SiSbTe3 [R-3]; r2SCAN+rVV10; unit cell volume (hexagonal axes, 30 atoms) 972.2 Å³
SrNbO2 [R-3m]; vdW-DF-C09; unit cell volume (hexagonal axes, Z = 3) 155.1 Å³